hematite (Fe₂O₃) by r2SCAN -> Fe spin moment 3.70 Bohr magnetons [measured: ordered moment 4.9 μB (hematite, for Fe, bulk)]